FeCo<sub>2</sub>Cu in P4/mmm; DFT-PBEsol; unit cell volume (4 atoms): 43.73 Å³
CrB-type NbB in Cmcm; DFT-r2SCAN; unit cell volume (8 atoms): 91.36 Å³; volume per atom: 11.42 Å³
PbZrO<sub>3</sub> (lead(II) zirconate) in Amm2; SevenNet-0 (machine-learned potential); unit cell volume: 152.4 Å³; number of atoms in the cell: 10
Sc2GaTiO6 in Pna21; DFT-HSE06; unit cell volume: 463.2 Å³; number of formula units Z: 4
CuAlF5 in P2/m; DFT-r2SCAN; unit cell volume: 81.48 Å³; number of atoms in the cell: 7
Mo<sub>2</sub>Re<sub>2</sub>S<sub>7</sub>Se in P3m1; rVV10; unit cell volume (12 atoms): 226.0 Å³
Ca<sub>2</sub>AuGa<sub>3</sub> in Cm; DFT-r2SCAN; unit cell volume (Z = 2): 253.6 Å³
TiGe<sub>3</sub>O<sub>8</sub> in P3m1; DFT-PBEsol (remark: doubtful); unit cell volume: 260.6 Å³; number of atoms in the cell: 12
AlV in P-6m2; DFT-PBEsol; unit cell volume: 28.25 Å³; number of formula units Z: 1; volume per atom: 14.13 Å³
lanthanum copper tin selenide La3CuSnSe7 in P6_3, hexagonal; DFT-r2SCAN; unit cell volume (24 atoms): 639.4 Å³
ScHf<sub>3</sub> in P6<sub>3</sub>/mmc; PET-OMAD-S (machine-learned potential); unit cell volume (Z = 2): 174.6 Å³
SrHOI in C2/m; SevenNet-l3i5 (machine-learned potential); unit cell volume: 395.1 Å³; number of atoms in the cell: 16
In<sub>4</sub>Al<sub>2</sub>N<sub>3</sub>As<sub>3</sub> in P3m1; MACE-MPA-0 (machine-learned potential); unit cell volume (Z = 1): 240.1 Å³
CaZnSbH in P3m1; DFT (LDA); unit cell volume (Z = 1): 73.26 Å³
CaNiPt<sub>3</sub>O<sub>8</sub> in R-3m; r2SCAN+U; unit cell volume (hexagonal axes): 536.2 Å³; number of atoms in the cell: 39; volume per atom: 13.75 Å³
KMg3Al8 in P3m1; DFT-r2SCAN; unit cell volume (Z = 1): 237.2 Å³